DFT results

r2SCAN gives MoB4 (No. 194) a volume of 8.2 Å³ per atom.
r2SCAN predicts that Zn15Co2Y2 (No. 166) has a field gradient Vzz (Y) of -0.96 ×10²¹ V/m², a field gradient's asymmetry (Y) of 0.10, a field gradient Vzz (Co) of 0.54 ×10²¹ V/m², a field gradient's asymmetry (Co) of 0.27, a quadrupole coupling size (Co) of 5.45 MHz and a highest NQR line (Co) of 1.16 MHz.